Computed values

BeHgZnS3 (Imm2) / HSE06 hybrid DFT / minimum optical phonon frequency ω_min at the Γ point (imaginary modes negative) 41.23 cm⁻¹
La₂ZnSi (Amm2) / PET-OMAD-S (machine-learned potential) / minimum optical phonon frequency ω_min at the Γ point (imaginary modes negative) 90.62 cm⁻¹